Y4ZnAl3 in P4/mmm was studied in DFT (r2SCAN), where its volume of the unit cell equals 185.8 Å³ and its number of atoms in the cell equals 8. Within PET-OMAD-S (machine-learned potential), ordered Cd₀.₅Zn₀.₅Te in P-4m2 is found to have a unit cell volume of 124.1 Å³ and a number of atoms in the cell of 4. Within r2SCAN+D4, Li3Cu(C6H4O3N)4·4H2O in P1 is found to have a conventional cell volume (72 atoms) of 694.8 Å³. Within r2SCAN+rVV10, Pb₃Te₂I₂ in C2/m is found to have a volume of the unit cell of 541.2 Å³, a number of formula units Z of 2 and a volume per atom of 38.66 Å³. rock-salt BaSe in Fm-3m was studied in PET-OMat-S (machine-learned potential), where its unit cell volume (8 atoms) equals 299.1 Å³. Within DFT (LDA), LaSiGeNbO₈ in I-4m2 is found to have a unit-cell volume (Z = 2) of 285.0 Å³ and a volume per atom of 11.87 Å³. the gallium aluminum arsenide GaAlAs₂ in Pmn2₁ was studied in PET-MAD-S 1.6 (machine-learned potential), where its cell volume equals 183.0 Å³ and its number of formula units Z equals 2. Within DFT (r2SCAN), the potassium nickel fluoride K₂Ni₃F₈ in C2/m is found to have a unit cell volume (Z = 2) of 383.2 Å³. hcp Cu was studied in PBE+D3(BJ), where its unit cell volume (2 atoms) equals 22.70 Å³. Ge₂Mo₃C₃Sn₂ in P3m1 was studied in vdW-DF-C09, where its unit cell volume (Z = 1) equals 175.8 Å³. ordered Mo₀.₅W₀.₅SiC₂ in P3m1 was studied in PET-OMAD-S (machine-learned potential), where its conventional cell volume equals 91.65 Å³ and its number of atoms in the cell equals 8. Within MACE-MPA-0 (machine-learned potential), FeB-type TiSi in Pnma is found to have a conventional cell volume (Z = 4) of 117.8 Å³. Within DFT (r2SCAN), Fe4As3 in C2/m is found to have a volume of the conventional unit cell of 405.2 Å³ and a number of formula units Z of 4. Within r2SCAN+rVV10, Ca₂AgSbO₆ in P2₁/c is found to have a conventional cell volume (20 atoms) of 258.4 Å³. Within PBE+D3, Li₂PbAl intermetallic in P4/mmm is found to have a conventional cell volume (4 atoms) of 73.22 Å³ and a volume per atom of 18.31 Å³. Within PET-OMat-S (machine-learned potential), Co₂NiAl₃ intermetallic in C2/m is found to have a cell volume of 146.2 Å³ and a number of atoms in the cell of 12. Within r2SCAN+rVV10, the rubidium silver niobium sulfide Rb₂AgNbS₄ in Fddd is found to have a unit cell volume (Z = 8) of 1850 Å³ and a volume per atom of 28.91 Å³. Within r2SCAN+D3(BJ), Ti4CuZn in P4/mmm is found to have a volume of the conventional unit cell (6 atoms) of 91.79 Å³. the iron gallium nitride Fe₆Ga₂N in P4/mmm was studied in DFT (r2SCAN) (remark: doubtful), where its cell volume equals 105.1 Å³ and its number of formula units Z equals 1. Within DFT (r2SCAN), Mg4RhPtIn2 in P-6m2 is found to have a conventional cell volume (Z = 1) of 155.4 Å³. Within DFT-PBEsol, the sodium copper zirconium telluride NaCuZrTe₃ in Pnma is found to have a volume of the unit cell (Z = 4) of 633.0 Å³. Within DFT (r2SCAN), Sc₃S₂Cl₂ in R-3m is found to have a unit cell volume (hexagonal axes, Z = 3) of 428.0 Å³. Within r2SCAN+rVV10, Ti(IO₃)₂F₂ in P2₁ is found to have a unit cell volume (Z = 2) of 304.9 Å³ and a volume per atom of 13.86 Å³. Within DFT-PBE, the cesium calcium aluminum germanide CsCaAl₆Ge₂ in P4/mmm is found to have a volume of the conventional unit cell of 245.3 Å³ and a number of atoms in the cell of 10.